DFT results

Formula  Space group  Theory  Remark  Result
K$_2$ScSbTe$_4$  P2/m  r2SCAN+rVV10  -  energy above hull 1 meV/atom; cohesive energy 3.41 eV/atom; density 4.67 g/cm³; formation energy with spin-orbit coupling -1.039 eV/atom
Ba$_3$Sb$_2$O$_6$  P$\bar{1}$  r2SCAN  -  energy above hull 0.0 meV/atom; cohesive energy 4.97 eV/atom; density 5.57 g/cm³; formation energy with spin-orbit coupling -2.394 eV/atom
K2(H6TeO6)(NO3)2·2H2O  P21/c  r2SCAN  -  energy above hull 0.0 meV/atom; cohesive energy 3.69 eV/atom; density 2.44 g/cm³; formation energy with spin-orbit coupling -1.041 eV/atom
SmCoB$_5$O$_{10}$  P2$_1$/c  r2SCAN+U  4f levels left out  energy above hull 0.0 meV/atom; density 4.56 g/cm³; net moment without 4f moments 3 μB per formula unit
C$_{16}$H$_{28}$CoN$_2$O$_8$  P$\bar{1}$  r2SCAN+rVV10  -  energy above hull 199 meV/atom; cohesive energy 4.47 eV/atom; density 1.70 g/cm³
LaMgCrSnO$_6$  Pc  r2SCAN+U  -  energy above hull 136 meV/atom; density 6.13 g/cm³; formation energy with spin-orbit coupling -2.683 eV/atom
C$_{10}$H$_{10}$F$_3$NO$_7$  P$\bar{1}$  r2SCAN+rVV10  -  energy above hull 225 meV/atom; cohesive energy 4.86 eV/atom; density 1.86 g/cm³
C$_{16}$H$_{12}$AgClN$_2$O$_4$S  P$\bar{1}$  r2SCAN+rVV10  -  energy above hull 496 meV/atom; cohesive energy 4.85 eV/atom; density 1.96 g/cm³
SnP$_2$Se$_3$S$_3$  R3  r2SCAN+rVV10  -  energy above hull 8 meV/atom; cohesive energy 3.39 eV/atom; density 3.87 g/cm³; formation energy with spin-orbit coupling -0.294 eV/atom
NaCu$_3$F$_8$  P$\bar{1}$  r2SCAN  -  energy above hull 0.0 meV/atom; cohesive energy 3.66 eV/atom; density 4.38 g/cm³
TlAtBr$_4$  C2/c  r2SCAN+rVV10  -  energy above hull 52 meV/atom; density 4.96 g/cm³; formation energy with spin-orbit coupling -0.398 eV/atom
Li$_3$Ca$_2$TaSe$_6$  C2/m  r2SCAN  -  energy above hull 38 meV/atom; cohesive energy 4.19 eV/atom; density 4.66 g/cm³; formation energy with spin-orbit coupling -1.525 eV/atom